Calculations on Ag2Ca3 in P4/mbm, #127 with r2SCAN yield an electronic DOS at the Fermi energy of 0.78 per eV per atom.

Calculations on LaNi2GeN in Cmcm with r2SCAN yield an electronic DOS at the Fermi energy of 0.49 per eV per atom.

With r2SCAN, we obtain for CNS2Ti4 in P-3m1, #164 an electronic DOS at the Fermi energy of 0.42 per eV per atom.

Calculations on CuHfRh in Cmcm, #63 with r2SCAN yield an electronic DOS at the Fermi energy of 0.62 per eV per atom.

Calculations on AlGa2Y in P4/mmm, #123 with r2SCAN yield an electronic DOS at the Fermi energy of 0.40 per eV per atom.

Calculations on Fe2W in P63/mmc, #194 with r2SCAN yield an electronic DOS at the Fermi energy of 0.66 per eV per atom.

With r2SCAN, we obtain for Mn2NZn in R3m, #160 an electronic DOS at the Fermi energy of 0.30 per eV per atom.

With r2SCAN, we obtain for AlPd5Si in P4/mmm, #123 an electronic DOS at the Fermi energy of 0.25 per eV per atom.

Calculations on IrMg6Zn12 in R-3, #148 with r2SCAN yield an electronic DOS at the Fermi energy of 0.29 per eV per atom.

With r2SCAN, we obtain for Au5Cu2Zn5 in C2/m, #12 an electronic DOS at the Fermi energy of 0.24 per eV per atom.

Calculations on ScCo6Ge4Si2 in P6/mmm with r2SCAN yield an electronic DOS at the Fermi energy of 0.36 per eV per atom.

Calculations on Al4CaNi2Y in Amm2, #38 with r2SCAN yield an electronic DOS at the Fermi energy of 0.50 per eV per atom.

With r2SCAN, we obtain for YZn5 in P6/mmm, #191 an electronic DOS at the Fermi energy of 0.30 per eV per atom.

Calculations on Y5PtS4 in I4/mmm with r2SCAN yield an electronic DOS at the Fermi energy of 0.49 per eV per atom.

Calculations on Fe5Pt4 in I4/mmm, #139 with r2SCAN yield an electronic DOS at the Fermi energy of 0.59 per eV per atom.

Calculations on CaMgAuAl in Amm2 with r2SCAN yield an electronic DOS at the Fermi energy of 0.35 per eV per atom.

Calculations on HfIrZn11 in C2/m with r2SCAN yield an electronic DOS at the Fermi energy of 0.27 per eV per atom.

Calculations on BiC2SnTi4 in P-6m2, #187 with r2SCAN yield an electronic DOS at the Fermi energy of 0.58 per eV per atom.

With r2SCAN, we obtain for NiPd6Cu in C2/m an electronic DOS at the Fermi energy of 1.03 per eV per atom.

Calculations on Ag2Zr3 in I4/mmm, #139 with r2SCAN yield an electronic DOS at the Fermi energy of 0.68 per eV per atom.

Calculations on Zr2V3Ge4 in P21/c with r2SCAN yield an electronic DOS at the Fermi energy of 0.49 per eV per atom.

Calculations on Ag3Pt5 in C2/m, #12 with r2SCAN yield an electronic DOS at the Fermi energy of 0.86 per eV per atom.

With r2SCAN, we obtain for Fe2Ni2Pd3 in C2/m, #12 an electronic DOS at the Fermi energy of 0.75 per eV per atom.

Calculations on AgRaS3Yb in C2/m, #12 with r2SCAN yield an electronic DOS at the Fermi energy of 0.80 per eV per atom.